DFT results

tin(II) methylphosphonate (P21/c)
functional: r2SCAN+rVV10
electrons per atom (filled shells, Sn 5s): 1.7
band centre from the valence band top (filled shells, Sn 5s): -3.15 eV
electrons per atom (filled shells, Sn 5p): 1.1
band centre from the valence band top (filled shells, Sn 5p): -2.81 eV
electrons per atom (filled shells, H 1s): 0.6
band centre from the valence band top (filled shells, H 1s): -4.70 eV

TiCoCu (Cmcm)
functional: r2SCAN
electrons per atom (filled shells, Ti 3d): 2.9
band centre from the Fermi level (filled shells, Ti 3d): -2.04 eV
electrons per atom (filled shells, Co 3d): 8.0
band centre from the Fermi level (filled shells, Co 3d): -1.71 eV
electrons per atom (filled shells, Cu 3d): 9.7
band centre from the Fermi level (filled shells, Cu 3d): -3.47 eV

Ag7RhF12 (R-3)
functional: r2SCAN
electrons per atom (filled shells, Ag 4d): 9.8
band centre from the Fermi level (filled shells, Ag 4d): -1.88 eV
electrons per atom (filled shells, Rh 4d): 6.9
band centre from the Fermi level (filled shells, Rh 4d): -2.47 eV
electrons per atom (filled shells, F 2p): 5.6
band centre from the Fermi level (filled shells, F 2p): -4.14 eV

LaPd3Ga4 (P4/mmm)
functional: r2SCAN
electrons per atom (filled shells, La 5d): 2.0
band centre from the Fermi level (filled shells, La 5d): -2.36 eV
electrons per atom (filled shells, La 4f): 0.2
band centre from the Fermi level (filled shells, La 4f): -1.75 eV
electrons per atom (filled shells, Pd 4d): 9.2
band centre from the Fermi level (filled shells, Pd 4d): -3.56 eV

MnNi2 (C2/m)
functional: r2SCAN
electrons per atom (filled shells, Mn 3d): 5.7
band centre from the Fermi level (filled shells, Mn 3d): -2.59 eV
electrons per atom (filled shells, Ni 3d): 8.8
band centre from the Fermi level (filled shells, Ni 3d): -2.16 eV

CuNi2O4 (Fd-3m)
functional: r2SCAN+U
electrons per atom (filled shells, Cu 3d): 9.2
band centre from the Fermi level (filled shells, Cu 3d): -2.60 eV
electrons per atom (filled shells, Ni 3d): 8.1
band centre from the Fermi level (filled shells, Ni 3d): -3.66 eV
electrons per atom (filled shells, O 2p): 5.0
band centre from the Fermi level (filled shells, O 2p): -4.22 eV

Ca12Au5N2 (C2/m)
functional: r2SCAN
electrons per atom (filled shells, Au 5d): 9.9
band centre from the Fermi level (filled shells, Au 5d): -5.04 eV
electrons per atom (filled shells, N 2p): 4.9
band centre from the Fermi level (filled shells, N 2p): -2.65 eV

HfVSi2O7 (C2)
functional: r2SCAN+U
electrons per atom (filled shells, O 2p): 5.1
band centre from the valence band top (filled shells, O 2p): -5.51 eV

CeEuB8 (Cmmm)
functional: r2SCAN
electrons per atom (filled shells, Ce 5d): 2.1
band centre from the Fermi level (filled shells, Ce 5d): -3.87 eV
electrons per atom (filled shells, Ce 4f): 1.0
band centre from the Fermi level (filled shells, Ce 4f): -0.97 eV
electrons per atom (filled shells, Eu 5d): 1.7
band centre from the Fermi level (filled shells, Eu 5d): -4.21 eV

La2HgO2S2 (P42/nmc)
functional: r2SCAN
electrons per atom (filled shells, La 5d): 1.3
band centre from the valence band top (filled shells, La 5d): -2.81 eV
electrons per atom (filled shells, La 4f): 0.2
band centre from the valence band top (filled shells, La 4f): -1.91 eV
electrons per atom (filled shells, Hg 5d): 9.9
band centre from the valence band top (filled shells, Hg 5d): -6.29 eV

NiPt5Bi (P4/mmm)
functional: r2SCAN
electrons per atom (filled shells, Ni 3d): 8.7
electrons per atom (filled shells, Pt 5d): 9.0
electrons per atom (filled shells, Bi 6s): 1.8

Bi4O5F2 (P-1)
functional: r2SCAN
electrons per atom (filled shells, F 2p): 5.6
band centre from the valence band top (filled shells, F 2p): -4.28 eV

Pr3Ag4Sn4 (Immm)
functional: r2SCAN
electrons per atom (filled shells, Sn 5p): 3.1
band centre from the Fermi level (filled shells, Sn 5p): -2.30 eV

Cs3OsN3 (P63/m)
functional: r2SCAN+rVV10
electrons per atom (filled shells, Cs 5p): 5.9
band centre from the valence band top (filled shells, Cs 5p): -8.11 eV
electrons per atom (filled shells, Os 5d): 5.4
band centre from the valence band top (filled shells, Os 5d): -3.16 eV
electrons per atom (filled shells, N 2p): 4.1
band centre from the valence band top (filled shells, N 2p): -1.66 eV

K3AmSi2O7 (Cmcm)
functional: r2SCAN
electrons per atom (filled shells, Si 3p): 0.9
band centre from the valence band top (filled shells, Si 3p): -5.82 eV
electrons per atom (filled shells, O 2p): 5.1
band centre from the valence band top (filled shells, O 2p): -4.27 eV

Ca2In4Sn3 (C2/m)
functional: r2SCAN
electrons per atom (filled shells, In 5s): 1.4
band centre from the Fermi level (filled shells, In 5s): -4.84 eV
electrons per atom (filled shells, In 5p): 2.0
band centre from the Fermi level (filled shells, In 5p): -3.05 eV
electrons per atom (filled shells, Sn 5s): 1.6
band centre from the Fermi level (filled shells, Sn 5s): -6.67 eV